First-principles data

1. Ba2LaRuO6 (R-3), ε_[11-20] = +2%, uniaxial: HISS (remark: not the ground state; without LO-TO splitting) highest zone-center phonon 785 cm-1
2. CoIr7 (Fm-3m): r2SCAN interband ε2 (0.5 eV) 138, interband ε2 (0.75 eV) 82, interband ε2 (1 eV) 56, interband ε2 (1.25 eV) 44, interband ε2 (1.5 eV) 41, interband ε2 (2 eV) 34
3. Ta4Mo2Fe7 (R-3m), double counting: fixed, bands: pbesol, kelvin: 600: PBEsol+DMFT at 600 K with a fixed double counting magnetic ions' share of the states at the poorer edge of the gap by DMFT, taken as 0 if there is no gap or a wide band sets it 0.00 %
4. NbZr3SnO10 (R3m): MACE-MPA-0 (machine-learned potential) formation energy -2.90 eV/atom
5. ordered Ge0.25Si0.75O2 (Immm): derived from HSE06, and from the study of self-trapping (r2SCAN, with the carrier's self-interaction removed), with any spin-orbit correction computed band gap, with any spin-orbit shift, less the depth of the self-trapped electron's level 4.18 eV
6. In23.4Zn20.8O55.8 glass: r2SCAN (remark: a learned potential made the glass) static dielectric constant 15.419
7. C12H10Cl2HgN2O4 (P-1): r2SCAN+rVV10 vibrational free energy (50 K) 186 meV/atom, vibrational free energy (100 K) 184 meV/atom, vibrational free energy (200 K) 176 meV/atom, vibrational free energy (298 K) 164 meV/atom, vibrational free energy (600 K) 106 meV/atom
8. Cu2ZnSnTe2Se2 (Fmm2): r2SCAN + SOC (remark: The undoped crystal's own electrons and holes change the coefficient by 10 μV/K or more up to 10²⁰ per cm³ at 300 K, up to 10²⁰ at 600 K and up to 10²¹ at 900 K, and the second set's often at heavier doping and lower temperature too. Those values hang on the overlap, and on giving electrons and holes the same relaxation time. r2SCAN can close a real gap. HSE06 gives these bands a gap of 0.19 eV) undoped Seebeck coefficient with scattering by density of states (300 K) -50 μV/K, undoped Seebeck coefficient with scattering by density of states (600 K) -58 μV/K, undoped Seebeck coefficient with scattering by density of states (900 K) -51 μV/K
9. InGaVF6 (P312): HSE06 sizes of the largest moments within atomic spheres (V) 2.29 μB
10. Ti8MoBi2 (C2/m): r2SCAN states at the Fermi level 0.60 per eV per atom
11. Ag2HgCl4 (I-4): r2SCAN+rVV10 energy above hull 71 meV/atom, cohesive energy 2.44 eV/atom, density 5.53 g/cm³, formation energy with spin-orbit coupling -0.671 eV/atom
12. CuGa2AsSe2 (I-4m2): HSE06 + SOC undoped conductivity over relaxation time (600 K) 0.0010 ×10¹⁸ per Ω m s, undoped conductivity over relaxation time (900 K) 0.029 ×10¹⁸ per Ω m s
13. ZrRhAl (P-62m): r2SCAN unscreened plasma energy of free electrons 3.42 eV, least unscreened plasma energy over polarisations 2.53 eV, lowest plasmon 16.72 eV, sunlight absorbed by an opaque piece 44 %, daylight through a 10 nm film 17 %, width of hyperbolic range 0.00 eV
14. ordered Ba0.5Ca0.5S2 (P2/c): r2SCAN+rVV10 volume 26.1 Å³/atom
15. PbHfO3 (P21/c): r2SCAN magnetic moment 0.00 μB/atom
16. (10-12) MgHfB4 surface (P6/mmm): r2SCAN (remark: on (10−12), next to B and Mg) barrier to splitting adsorbed N2 in r2SCAN 0.11 eV, energy of N2's fragments side by side in r2SCAN -2.12 eV